DFT results

## β-SbO2 (space group C2/c), holes
HSE06+SOC results
maximum PF/τ at 300 K: 10 ×10¹⁰ W/(m K² s)
maximum PF/τ at 600 K: 21 ×10¹⁰ W/(m K² s)
maximum PF/τ at 900 K: 28 ×10¹⁰ W/(m K² s)

## LiDyO2 (space group Pnma), electrons
HSE06 results
maximum PF/τ at 300 K: 8.4 ×10¹⁰ W/(m K² s)
maximum PF/τ at 600 K: 22 ×10¹⁰ W/(m K² s)
maximum PF/τ at 900 K: 40 ×10¹⁰ W/(m K² s)

## BiCuOSe (space group P4/nmm), electrons
r2SCAN+SOC results
remark: The undoped crystal's own electrons and holes change the coefficient by 10 μV/K or more up to 10¹⁸ per cm³ at 300 K, up to 10¹⁹ at 600 K and up to 10²⁰ at 900 K, and the second set's often at heavier doping and lower temperature too. Those values hang on the gap, and on giving electrons and holes the same relaxation time. r2SCAN usually makes a gap too narrow. HSE06 gives these bands a gap of 0.72 eV
peak relaxation-time-normalized power factor at 300 K with S at least 100 μV K⁻¹ in absolute value: 2.7 ×10¹⁰ W/(m K² s)
peak relaxation-time-normalized power factor at 600 K with S at least 100 μV K⁻¹ in absolute value: 13 ×10¹⁰ W/(m K² s)

## AgP3S6 (space group P2/c), holes
r2SCAN+SOC results
maximum PF/τ at 300 K: 15 ×10¹⁰ W/(m K² s)
maximum PF/τ at 600 K: 25 ×10¹⁰ W/(m K² s)
maximum PF/τ at 900 K: 27 ×10¹⁰ W/(m K² s)